Sc3Ga5 (space group Pnma)
functional: r2SCAN+rVV10
particle elongation (Gibbs–Wulff construction): 1.03
flatness of the Wulff polyhedron: 1.03
dominant facet family's share of the equilibrium crystal shape (ECS) area: 23 %
Wulff-shape surface energy Σγ_hkl A_hkl/ΣA_hkl: 1.499 J m-2
formation energy of a 5 nm nanoparticle: -0.464 eV atom⁻¹
sphericity of the equilibrium crystal shape: 0.96

In₄LiRh (space group #140)
functional: r2SCAN+rVV10
particle elongation (Gibbs–Wulff construction): 1
flatness of the Wulff polyhedron: 1.09
dominant facet family's share of the equilibrium crystal shape (ECS) area: 32 %
Wulff-shape surface energy Σγ_hkl A_hkl/ΣA_hkl: 0.90 J m-2
formation energy of a 5 nm nanoparticle: -0.197 eV atom⁻¹
sphericity of the equilibrium crystal shape: 0.97

CoO₃Tb (space group #62)
functional: r2SCAN+U
particle elongation (Gibbs–Wulff construction): 1.01
flatness of the Wulff polyhedron: 1.02
Wulff-shape surface energy Σγ_hkl A_hkl/ΣA_hkl: 1.82 J m-2
sphericity of the equilibrium crystal shape: 0.92

LuAP (AlLuO₃)
functional: r²SCAN
particle elongation (Gibbs–Wulff construction): 1.05
flatness of the Wulff polyhedron: 1.06
Wulff-shape surface energy Σγ_hkl A_hkl/ΣA_hkl: 1.77 J m-2
formation energy of a 5 nm nanoparticle: -3.465 eV atom⁻¹

Ga₂GeTe (space group #122)
functional: r2SCAN+rVV10
particle elongation (Gibbs–Wulff construction): 1.04
flatness of the Wulff polyhedron: 1
dominant facet family's share of the equilibrium crystal shape (ECS) area: 38 %
Wulff-shape surface energy Σγ_hkl A_hkl/ΣA_hkl: 0.762 J m-2
formation energy of a 5 nm nanoparticle: -0.069 eV atom⁻¹
sphericity of the equilibrium crystal shape: 0.96

CsNaNb₁₆O₃₂Sr₆ (space group #6)
functional: r²SCAN
particle elongation (Gibbs–Wulff construction): 1.01
flatness of the Wulff polyhedron: 2.5
dominant facet family's share of the equilibrium crystal shape (ECS) area: 56 %
Wulff-shape surface energy Σγ_hkl A_hkl/ΣA_hkl: 0.95 J m-2
formation energy of a 5 nm nanoparticle: -2.675 eV atom⁻¹
sphericity of the equilibrium crystal shape: 0.77

Be₂GeP₄Si (space group #82)
functional: r²SCAN
particle elongation (Gibbs–Wulff construction): 1.08
flatness of the Wulff polyhedron: 1
dominant facet family's share of the equilibrium crystal shape (ECS) area: 39 %
Wulff-shape surface energy Σγ_hkl A_hkl/ΣA_hkl: 1.23 J m-2
formation energy of a 5 nm nanoparticle: -0.229 eV atom⁻¹
sphericity of the equilibrium crystal shape: 0.96

β-CaO₃Si (space group #2)
functional: r²SCAN
particle elongation (Gibbs–Wulff construction): 1.145
flatness of the Wulff polyhedron: 1.58
dominant facet family's share of the equilibrium crystal shape (ECS) area: 32 %
Wulff-shape surface energy Σγ_hkl A_hkl/ΣA_hkl: 1.05 J m-2
formation energy of a 5 nm nanoparticle: -3.156 eV atom⁻¹
sphericity of the equilibrium crystal shape: 0.87